Calculated properties

Crystal; Symmetry; Functional; Frequency of the lowest Γ-point optical mode (negative values denote imaginary frequencies) [cm-1]; Average electronic part of the relative permittivity; Zero-frequency electronic refractive index (directional average); Birefringence (n_e − n_o)
Rb2AuCl; R-3m; DFT-PBEsol; 52.40; 3.135; 1.771; -0.072